Computed values

Formula; Symmetry; System; Functional; Result
orthorhombic Ni3Sb2; Ibam; -; r2SCAN; "ε′(633 nm) -4.3; imaginary part of the dielectric function at 633 nm 22"
tetragonal HfTi3N4; I4/mmm; -; PBEsol; ΔE_f -1.88 eV atom⁻¹
cubic AlMoF6; Fm-3m; -; r2SCAN+U; crystal density 3.43 g/cm3
monoclinic Nb5C2; C2/c; -; the RPA on formation and cohesion (on r2SCAN's orbitals); "cohesive energy in the random-phase approximation 7.43 eV atom⁻¹; E_f (RPA) -0.43 eV atom⁻¹"
YPt8Sb2; C2/m; 121Sb Mössbauer spectrum; r2SCAN; "Sb isomer shift δ (vs. InSb) 2.36 mm/s; eQV_zz(Sb) 2.06 mm/s; zz component of the Sb electric-field-gradient tensor in its principal axis system -4.69 ×10²¹ V/m²; Sb quadrupolar asymmetry parameter η_Q 0.11"
orthorhombic Ru3Ga2Al; Cmmm; -; BLYP; DOS near E_F (about ±0.2 eV) 0.858 states/eV per atom
rhombohedral Mg3(BO3)N; R3m; no spin; r2SCAN+rVV10; "crystal density 3.12 g/cm3; cohesive energy of the solid 5.41 eV atom⁻¹"
monoclinic Sc6SiSe3S2; C2/m; -; r2SCAN; second-order elastic constant C46 20.1 GPa